Simulation summary

At the r2SCAN level, MgRuO4 (P21/c) (at 300 K) shows a 50% thermal conductivity accumulation frequency at 100 nm grain size of 109 cm⁻¹ and a 90% thermal conductivity accumulation frequency at 100 nm grain size of 264 cm⁻¹.
According to r2SCAN+rVV10, RbAs (P212121) (at 300 K) has a 50% thermal conductivity accumulation frequency at 100 nm grain size of 31 cm⁻¹ and a 90% thermal conductivity accumulation frequency at 100 nm grain size of 87 cm⁻¹.
According to r2SCAN, Cd2OSe (Pnma) (at 300 K) has a 50% thermal conductivity accumulation frequency at 100 nm grain size of 49 cm⁻¹ and a 90% thermal conductivity accumulation frequency at 100 nm grain size of 173 cm⁻¹.
At the r2SCAN level, Ba3Sn2O7 (I4/mmm) (at 300 K) shows a 50% thermal conductivity accumulation frequency at 100 nm grain size of 84 cm⁻¹ and a 90% thermal conductivity accumulation frequency at 100 nm grain size of 299 cm⁻¹.